Simulation summary

r2SCAN+rVV10 predicts that the Rh (100)/Ba4Sb2O (001) interface has a minimum interfacial distance of 2.77 Å and a dipole-induced potential shift at the interface of 2.80 eV.